Si (111)/Ca5Ge3 interface by r2SCAN with HSE06 band edges -> φ_Bn 0.71 eV, φ_Bp 0.41 eV
HfZrO4 (001) [P21] [ferroelectric hafnia (100)] covered by Ni2Si (100) [Pnma] by r2SCAN+rVV10 with HSE06 band edges (remark: this method failed a lab check: a barrier's change between two metals on one substrate) -> φ_Bn 1.90 eV, φ_Bp 3.82 eV
AlNbO4 (110) [C2/m] covered by Rh (110) [Fm-3m] by r2SCAN+rVV10 with HSE06 band edges (remark: this method failed a lab check: a barrier's change between two metals on one substrate) -> φ_Bn 1.51 eV, φ_Bp 3.60 eV
LaScO3 (100)/Mg (0001) interface by r2SCAN+rVV10 with HSE06 band edges -> φ_Bn 1.50 eV
ZrOs2 on ZnO(000-1) by r2SCAN with HSE06 band edges (remark: this method failed its lab check) -> φ_Bn -0.15 eV, φ_Bp 2.65 eV
Au (100)/single-layer h-BN junction by r2SCAN+rVV10 with HSE06 band edges -> φ_Bn 3.285 eV, φ_Bp 2.336 eV
ZrO2 (110) [Pca21] covered by Hf5Te4 (100) [I4/m], lattice match 2 by r2SCAN+rVV10 with HSE06 band edges (remark: this method failed a lab check: a barrier's change between two metals on one substrate) -> φ_Bn 1.29 eV, φ_Bp 4.21 eV
Ge (110)/TiOs interface by r2SCAN with HSE06 band edges (remark: this method failed its lab check) -> φ_Bn 0.54 eV, φ_Bp 0.11 eV